Computed values

formula  space group  case  functional  theoretical band gap [eV]  observed
Ag2GeTe2Se  Cmc21  -  HSE06+D3  0.73  -
Cs2AgAuCl5F  Fmm2  -  revTPSS  1.25  -
CsCrP2O7  P21/c  -  HSE06  4.92  -
C16H18BrNO4  P21  -  HSE06  3.34  -
(110)-oriented InTeS surface  Cmcm  film 11.3 angstroms in thickness  HSE06  0.00  -
Pb2MnAlO2(BO3)2  P21/c  -  HSE06  3.02  -
Ag3NbSe4  P-43m  -  DD-PBE0  2.55  -
BaAgCu2  R-3m  -  HISS  0.00  -
CsBiS2  R3m  in the TlBiS2 lattice  DD-r2SCANH  1.94  unstrained CsBiS2 (γ): band gap = 1.1 eV
Ca3Th2HfP6  C2/m  -  HSE06  0.49  -
K2AgMnCl5  Cmc21  -  r2SCAN+U+rVV10  3.62  -
Fr2ScInF6  Fm-3m  -  HSE06  5.03  -